DFT results

skutterudite cobalt triarsenide; r²SCAN + spin-orbit coupling (remark: The undoped crystal's own electrons and holes change the coefficient by 10 μV/K or more up to 10¹⁹ per cm³ at 600 K and up to 10¹⁹ at 900 K, and the second set's often at heavier doping and lower temperature too. Those values hang on the gap, and on giving electrons and holes the same relaxation time. r2SCAN usually makes a gap too narrow. HSE06 gives these bands a gap of 0.58 eV); intrinsic electrical conductivity divided by the relaxation time at 300 K 0.087 ×10¹⁸ per Ω m s; intrinsic electrical conductivity divided by the relaxation time at 600 K 0.97 ×10¹⁸ per Ω m s; intrinsic electrical conductivity divided by the relaxation time at 900 K 2.5 ×10¹⁸ per Ω m s